First-principles data

formula	symmetry	method	remark	result
double perovskite TiMgLa<sub>2</sub>O<sub>6</sub>	-	r2SCAN+rVV10	-	cell volume (20 atoms) 241.8 Å³
calcium ruthenium oxide (CaRu<sub>2</sub>O<sub>6</sub>)	P-31m, trigonal	DFT-HSE06	-	conventional cell volume (9 atoms) 113.9 Å³
Na2LiMoO3F3	R3	PET-OMat-S (machine-learned potential)	-	volume of the conventional unit cell (hexagonal axes, 30 atoms) 386.1 Å³
WNa<sub>3</sub>O<sub>3</sub>F<sub>3</sub>	R3, rhombohedral	DFT-r2SCAN	-	cell volume V (hexagonal axes) 395.4 Å³; number of atoms in the cell 30; volume per atom 13.18 Å³
ZrGa<sub>2</sub>LaCa<sub>2</sub>Si<sub>2</sub>BO<sub>14</sub>	C2, monoclinic	DFT-HSE06	-	conventional cell volume 557.5 Å³; number of atoms in the cell 46; volume per atom 12.12 Å³
barium calcium sulfide (BaCaS<sub>2</sub>)	R-3m, rhombohedral	DFT-PBEsol	-	volume of the conventional unit cell (hexagonal axes) 322.8 Å³; number of formula units Z 3
ordered Ge<sub>0.25</sub>Si<sub>0.75</sub>O<sub>2</sub>	P3, trigonal	SevenNet-0+D3(BJ) (machine-learned potential)	-	conventional cell volume 193.3 Å³; number of atoms in the cell 12
Zn<sub>4</sub>STe<sub>3</sub>	Cm, monoclinic	optB88-vdW	-	cell volume V 424.8 Å³; number of formula units Z 2
PbSiGe<sub>2</sub>	P-4m2, tetragonal	DFT-r2SCAN	-	unit-cell volume (4 atoms) 103.9 Å³
Ag<sub>3</sub>BF<sub>4</sub>Te	P-43m, cubic	r2SCAN+rVV10	-	unit cell volume 159.9 Å³; number of atoms in the cell 9
Hf4Pt4TlInSb2	I-4	DFT-HSE06	-	cell volume V 507.8 Å³; number of atoms in the cell 24
barium magnesium sulfide (BaMg<sub>2</sub>S<sub>3</sub>)	Immm, orthorhombic	DFT-PBEsol	-	volume of the unit cell 270.5 Å³; number of formula units Z 2
BaCaTi2O6	Pm	rigid-ion Morse (force field)	doubtful	volume of the conventional unit cell (10 atoms) 121.1 Å³; volume per atom 12.11 Å³
neodymium yttrium indium selenide (NdY<sub>2</sub>In<sub>3</sub>Se<sub>6</sub>)	C2/m, monoclinic	r2SCAN+rVV10	-	cell volume 686.9 Å³; number of atoms in the cell 24; volume per atom 28.62 Å³
barium gold gallium germanide (BaAuGaGe<sub>2</sub>)	I-4m2, tetragonal	r2SCAN+SOC	-	cell volume (10 atoms) 226.8 Å³
barium rhodium tin antimonide (BaRh<sub>2</sub>SnSb)	P4/nmm, tetragonal	DFT-r2SCAN	-	unit cell volume 232.0 Å³; number of atoms in the cell 10
Mo-Co-Al compound MoCoAl<sub>10</sub>	R-3, rhombohedral	DFT-PBE	-	unit-cell volume (hexagonal axes, 36 atoms) 544.9 Å³; volume per atom 15.14 Å³
zircon-type ScPO4	I41/amd	MACE-MPA-0 (machine-learned potential)	-	cell volume V (24 atoms) 262.2 Å³; volume per atom 10.93 Å³
L12-ordered PtFe<sub>3</sub>	-	PET-OMat-S (machine-learned potential)	-	unit cell volume 52.23 Å³; number of atoms in the cell 4
LaMg4Al2	Cmmm	DFT-r2SCAN	-	cell volume V (14 atoms) 331.0 Å³; volume per atom 23.64 Å³
L10 FeNi	-	DFT-PBEsol	-	volume of the conventional unit cell 21.54 Å³; number of atoms in the cell 2
K3BiS4	I-43m	DFT-PBE	-	unit cell volume (Z = 2) 493.3 Å³; volume per atom 30.83 Å³
LiNa3O2	Ibam	MACE-MPA-0 (machine-learned potential)	-	volume of the conventional unit cell 371.3 Å³; number of atoms in the cell 24
strontium gallium oxide (SrGa<sub>2</sub>O<sub>4</sub>)	P6<sub>3</sub>, hexagonal	DFT-r2SCAN	-	volume of the conventional unit cell (Z = 8) 807.5 Å³